{"formula": "Hf2V3Ni", "sg": "R-3m", "xc": "PBEsol+SOC", "temperature coefficient of resistivity at 300 K [% per K]": 0.37, "resistivity ρ at T = 77 K [μΩ-cm]": 9.4, "lowest 8 nm nanowire resistivity among the three axes at 300 K [μΩ-cm]": 67, "current-weighted electron mean free path at 300 K [nm]": 2.3, "Drude scattering time τ at 300 K [fs]": 7.7, "Wiedemann–Franz electronic thermal conductivity at 300 K [W/(m K)]": 11}
{"formula": "La2Zn7In", "sg": "P-4m2", "xc": "r²SCAN", "temperature coefficient of resistivity at 300 K [% per K]": 0.35, "resistivity ρ at T = 77 K [μΩ-cm]": 7.4, "lowest 8 nm nanowire resistivity among the three axes at 300 K [μΩ-cm]": 46, "current-weighted electron mean free path at 300 K [nm]": 4.4, "Drude scattering time τ at 300 K [fs]": 6.4, "Wiedemann–Franz electronic thermal conductivity at 300 K [W/(m K)]": 20}